r2SCAN meta-GGA gives KSr$_{7}$Ir$_{4}$Ta$_{4}$O$_{24}$ (space group R3) a cell volume (hexagonal axes, Z = 3) of 1511 Å³. r2SCAN meta-GGA gives LaScAg (space group P4/nmm) a cell volume (6 atoms) of 163.3 Å³. r2SCAN+rVV10 predicts that Cu3VTe3Se (space group R3m) has a cell volume (hexagonal axes, 24 atoms) of 578.9 Å³ and a volume per atom of 24.12 Å³. rigid-ion Morse (force field) predicts that Mg$_{3}$ZnO$_{4}$ (space group Pmmm) has a cell volume of 75.27 Å³ and a number of formula units Z of 1. r2SCAN meta-GGA gives SrTeO$_{3}$ (space group C2) a cell volume (120 atoms) of 2166 Å³. DFT (PBEsol) gives Ta$_{2}$Ru$_{7}$Co (space group P3m1) a cell volume (10 atoms) of 139.1 Å³. r2SCAN meta-GGA predicts that TiTa$_{6}$Fe$_{6}$ (space group R-3m) has a cell volume (hexagonal axes) of 567.8 Å³ and a number of atoms in the cell of 39. r2SCAN+U gives MgV$_{2}$O$_{5}$ (space group Cmcm) a cell volume of 404.2 Å³ and a number of formula units Z of 4. r2SCAN meta-GGA predicts that Pt$_{2}$CuAl$_{5}$ (space group Cmmm) has a cell volume of 233.2 Å³ and a number of formula units Z of 2. r2SCAN+U predicts that Mn$_{4}$OF$_{6}$ (space group P4$_{2}$/nmc) has a cell volume (22 atoms) of 264.7 Å³. r2SCAN+D3(BJ) gives trigonal Rb4SeSO6 (space group #156) a cell volume of 245.6 Å³ and a number of formula units Z of 1. revPBE predicts that fluorite TiO2 (space group Fm-3m) has a cell volume (12 atoms) of 114.3 Å³. DFT (PBEsol) gives In$_{2}$O$_{3}$ (space group C2/m) a cell volume of 367.5 Å³, a number of formula units Z of 6 and a volume per atom of 12.25 Å³. r2SCAN meta-GGA gives BaSr$_{2}$Cu$_{2}$Sc$_{2}$O$_{5}$Te$_{2}$ (space group I4/mmm) a cell volume (Z = 2) of 491.4 Å³ and a volume per atom of 17.55 Å³. DFT-LDA gives CaMoO4 (space group I41/a) a cell volume of 291.7 Å³, a number of formula units Z of 4 and a volume per atom of 12.15 Å³. r2SCAN meta-GGA gives WAlN$_{2}$ (space group P3m1) a cell volume of 44.36 Å³, a number of atoms in the cell of 4 and a volume per atom of 11.09 Å³.